Task: estimate the r2SCAN meta-GGA result for tetragonal CaAg4Al8Si in P4mm, no. 99.
Answer: wavelength (dip in reflectance) 670 nm and reflectance (dip in reflectance) 40 %

Q: What does r2SCAN meta-GGA give for Zr2AgAu in P4mm?
A: The wavelength (dip in reflectance) is 700 nm and the reflectance (dip in reflectance) is 50 %.

Q: What does r2SCAN meta-GGA give for tetragonal ScZr2Ga9 in P4/mmm, no. 123?
A: The wavelength (dip in reflectance) is 620 nm and the reflectance (dip in reflectance) is 56 %.

Task: estimate the r2SCAN meta-GGA result for tetragonal Hf4RhCu in P4/mmm, no. 123.
Answer: wavelength (dip in reflectance) 690 nm and reflectance (dip in reflectance) 49 %

Task: estimate the r2SCAN meta-GGA result for CaLaIn4 in F-43m.
Answer: wavelength (dip in reflectance) 540 nm and reflectance (dip in reflectance) 55 %

Q: What does r2SCAN meta-GGA give for cubic MnAgAuAl in F-43m, no. 216?
A: The wavelength (dip in reflectance) is 550 nm and the reflectance (dip in reflectance) is 34 %.

Q: What does r2SCAN meta-GGA give for orthorhombic Cu3GeSe2S2 in Fmm2, no. 42?
A: The wavelength (dip in reflectance) is 480 nm and the reflectance (dip in reflectance) is 20 %.

Q: What does r2SCAN meta-GGA give for rhombohedral titanium sesquisulfide (Ti2S3) in R-3, no. 148?
A: The wavelength (dip in reflectance) is 650 nm and the reflectance (dip in reflectance) is 28 %.

Q: What does r2SCAN meta-GGA give for hexagonal Ti6Si2S in P-62m, no. 189?
A: The wavelength (dip in reflectance) is 510 nm and the reflectance (dip in reflectance) is 45 %.

Q: What does r2SCAN meta-GGA give for tetragonal TmCoGa5 in P4/mmm, no. 123?
A: The wavelength (dip in reflectance) is 620 nm and the reflectance (dip in reflectance) is 51 %.

Q: What does r2SCAN meta-GGA give for orthorhombic Cu2AgGa in Pmmn, no. 59?
A: The wavelength (dip in reflectance) is 480 nm and the reflectance (dip in reflectance) is 37 %.

Q: What does r2SCAN meta-GGA give for CaPd2Sn2 in P4/nmm?
A: The wavelength (dip in reflectance) is 400 nm and the reflectance (dip in reflectance) is 28 %.

Task: estimate the r2SCAN meta-GGA result for Y3PdPt2Sn3 in P-62m.
Answer: wavelength (dip in reflectance) 480 nm and reflectance (dip in reflectance) 40 %

Task: estimate the r2SCAN meta-GGA result for CaAl6 in P4/nbm.
Answer: wavelength (dip in reflectance) 710 nm and reflectance (dip in reflectance) 62 %

Task: estimate the r2SCAN+rVV10 result for orthorhombic Ba3LaS4 in Cmmm, no. 65.
Answer: wavelength (dip in reflectance) 690 nm and reflectance (dip in reflectance) 4 %

Task: estimate the r2SCAN meta-GGA result for cubic iron (Fe) in Fd-3m, no. 227.
Answer: wavelength (dip in reflectance) 430 nm and reflectance (dip in reflectance) 46 %

Task: estimate the r2SCAN+rVV10 result for rhombohedral Sn5Te6 in R-3m, no. 166.
Answer: wavelength (dip in reflectance) 440 nm and reflectance (dip in reflectance) 59 %

Q: What does r2SCAN meta-GGA give for cubic NbFe4Pd in F-43m, no. 216?
A: The wavelength (dip in reflectance) is 400 nm and the reflectance (dip in reflectance) is 51 %.

Q: What does r2SCAN meta-GGA give for tetragonal MgNbPd2 in P4/mmm, no. 123?
A: The wavelength (dip in reflectance) is 440 nm and the reflectance (dip in reflectance) is 45 %.

Q: What does r2SCAN meta-GGA give for tetragonal Ru2GaAl in P4/mmm, no. 123?
A: The wavelength (dip in reflectance) is 570 nm and the reflectance (dip in reflectance) is 23 %.

Q: What does r2SCAN meta-GGA give for hexagonal Zr5Sn3Sb in P63/mcm, no. 193?
A: The wavelength (dip in reflectance) is 530 nm and the reflectance (dip in reflectance) is 43 %.

Q: What does r2SCAN meta-GGA give for tetragonal ytterbium(II) fluoride (YbF2) in P42/mnm, no. 136?
A: The wavelength (dip in reflectance) is 460 nm and the reflectance (dip in reflectance) is 7 %.

Q: What does r2SCAN meta-GGA give for tetragonal La2ZnAl7 in P-4m2, no. 115?
A: The wavelength (dip in reflectance) is 490 nm and the reflectance (dip in reflectance) is 58 %.

Task: estimate the r2SCAN meta-GGA result for tetragonal LaY3Cu4 in P4/mmm, no. 123.
Answer: wavelength (dip in reflectance) 450 nm and reflectance (dip in reflectance) 34 %

Q: What does r2SCAN meta-GGA give for LaYSc2 in Fm-3m?
A: The wavelength (dip in reflectance) is 520 nm and the reflectance (dip in reflectance) is 43 %.

Task: estimate the r2SCAN meta-GGA result for orthorhombic LaIrB in Cmce, no. 64.
Answer: wavelength (dip in reflectance) 570 nm and reflectance (dip in reflectance) 41 %

Q: What does r2SCAN meta-GGA give for tau-Ta2Ni21B6?
A: The wavelength (dip in reflectance) is 690 nm and the reflectance (dip in reflectance) is 53 %.

Q: What does r2SCAN meta-GGA give for cubic LaAg3Ti4O12 in Im-3, no. 204?
A: The wavelength (dip in reflectance) is 480 nm and the reflectance (dip in reflectance) is 22 %.

Q: What does r2SCAN+rVV10 give for tetragonal AcCuSb2 in P4/nmm, no. 129?
A: The wavelength (dip in reflectance) is 720 nm and the reflectance (dip in reflectance) is 37 %.

Q: What does r2SCAN+rVV10 give for monoclinic NbWTe4 in Cm, no. 8?
A: The wavelength (dip in reflectance) is 700 nm and the reflectance (dip in reflectance) is 36 %.

Task: estimate the r2SCAN meta-GGA result for monoclinic CoAuSe2 in P21/m, no. 11.
Answer: wavelength (dip in reflectance) 410 nm and reflectance (dip in reflectance) 35 %

Task: estimate the r2SCAN meta-GGA result for tetragonal Ir2HfGa in P4/mmm, no. 123.
Answer: wavelength (dip in reflectance) 490 nm and reflectance (dip in reflectance) 42 %